DFT results

Within PET-OMAD-S (machine-learned potential), ZrSe2 (space group P21/m) is found to have a conventional cell volume of 134.0 Å³ and a number of atoms in the cell of 6. Ti3RuPt2Fe3Al3 (space group Imm2) was studied in DFT-r2SCAN (remark: doubtful), where its conventional cell volume equals 323.2 Å³, its number of formula units Z equals 2 and its volume per atom equals 13.47 Å³. tetragonal Ni$_4$S (space group P-42$_1$c) was studied in DFT-PBEsol, where its conventional cell volume equals 107.4 Å³, its number of atoms in the cell equals 10 and its volume per atom equals 10.74 Å³. Within r2SCAN+U, monoclinic LiNiO$_4$P (space group Pc) is found to have a conventional cell volume (Z = 2) of 162.4 Å³. rhombohedral Al$_2$AsSb (space group R3m) was studied in PET-OMAD-S (machine-learned potential), where its conventional cell volume (hexagonal axes) equals 311.2 Å³ and its number of atoms in the cell equals 12. Within DFT-r2SCAN, Ni2Cu3 (space group R-3m) is found to have a conventional cell volume (hexagonal axes, Z = 3) of 164.6 Å³. tetragonal MnNi$_2$Sb$_2$Zr (space group I-42d) was studied in DFT-r2SCAN, where its conventional cell volume equals 440.9 Å³ and its number of atoms in the cell equals 24. Within DFT-PBEsol, CaCu5-type Co$_5$Y is found to have a conventional cell volume of 78.63 Å³ and a number of atoms in the cell of 6. Cs3MnBr5 (space group I4/mcm) was studied in DFT (LDA), where its conventional cell volume (36 atoms) equals 1282 Å³. Within DFT-r2SCAN, tetragonal GaNiPt$_6$ (space group P4/mmm) is found to have a conventional cell volume of 117.4 Å³ and a number of atoms in the cell of 8. Within DFT (LDA), monoclinic InTe (space group C2/m) is found to have a conventional cell volume of 235.2 Å³, a number of formula units Z of 4 and a volume per atom of 29.41 Å³. Within r2SCAN+rVV10, triclinic Cd$_2$NiC$_{10}$N$_4$O$_8$H$_{14}$Cl$_4$ (space group P-1) is found to have a conventional cell volume (43 atoms) of 503.4 Å³ and a volume per atom of 11.71 Å³. zuktamrurite (FeP$_2$) was studied in DFT-PBEsol, where its conventional cell volume (Z = 2) equals 74.47 Å³. Within DFT-PBEsol, Zr2NbSi2 (space group P4/mbm) is found to have a conventional cell volume of 173.3 Å³ and a number of formula units Z of 2. Rb3Cd2FeCl9 (space group C2/m) was studied in r2SCAN+U+rVV10, where its conventional cell volume equals 795.9 Å³, its number of atoms in the cell equals 30 and its volume per atom equals 26.53 Å³. tetragonal AgGaS$_3$Zn (space group I-42d) was studied in HSE06+D3, where its conventional cell volume (Z = 8) equals 973.0 Å³. Mg2Si (space group Cmc21) was studied in DFT-PBE, where its conventional cell volume equals 723.6 Å³ and its number of atoms in the cell equals 36. rhombohedral HgPbSTe (space group R3m) was studied in DFT (LDA), where its conventional cell volume (hexagonal axes) equals 390.0 Å³ and its number of atoms in the cell equals 12. Within DFT-r2SCAN, tetragonal BBeFe$_4$ (space group P4/nbm) is found to have a conventional cell volume (12 atoms) of 116.3 Å³ and a volume per atom of 9.690 Å³. Within DFT-r2SCAN, orthorhombic FeN (space group Pmmn) is found to have a conventional cell volume (Z = 6) of 140.9 Å³. orthorhombic CoTiZr (space group Imma) was studied in DFT-PBEsol, where its conventional cell volume (12 atoms) equals 187.7 Å³. cubic Br$_6$CsRbTc$_2$ (space group Fm-3m) was studied in DFT-r2SCAN, where its conventional cell volume (40 atoms) equals 1332 Å³. Within DFT-PBE, tetragonal CaHf$_2$O$_6$Sr (space group P4/mmm) is found to have a conventional cell volume (10 atoms) of 139.8 Å³ and a volume per atom of 13.98 Å³. Within DFT-r2SCAN, MnAu8Ga2 (space group C2/m) is found to have a conventional cell volume of 377.5 Å³, a number of formula units Z of 2 and a volume per atom of 17.16 Å³. cubic In (space group Pm-3m) was studied in DFT-r2SCAN, where its conventional cell volume equals 28.25 Å³ and its number of atoms in the cell equals 1. Within DFT-r2SCAN, InGaAsSb (space group R3m) is found to have a conventional cell volume (hexagonal axes) of 347.1 Å³ and a number of formula units Z of 3. RbCO2 (space group Pbam) was studied in DFT-r2SCAN, where its conventional cell volume equals 256.7 Å³ and its number of formula units Z equals 4. TaNb3As4 (space group C2) was studied in DFT-r2SCAN, where its conventional cell volume equals 280.4 Å³ and its number of formula units Z equals 2. Within PET-MAD-S 1.6 (machine-learned potential), tetragonal Ag$_2$InS$_4$Tl (space group I-4) is found to have a conventional cell volume (16 atoms) of 402.3 Å³. Within DFT-PBE, V2Ru3Ge2 (space group R3m) is found to have a conventional cell volume (hexagonal axes, 21 atoms) of 309.8 Å³. rhombohedral MgPd$_4$Sn$_2$Sr (space group R-3m) was studied in r2SCAN+D3(BJ)-ATM, where its conventional cell volume (hexagonal axes, 24 atoms) equals 474.4 Å³ and its volume per atom equals 19.76 Å³. orthorhombic CoMoP (space group Pnma) was studied in DFT-r2SCAN, where its conventional cell volume equals 143.4 Å³, its number of formula units Z equals 4 and its volume per atom equals 11.95 Å³.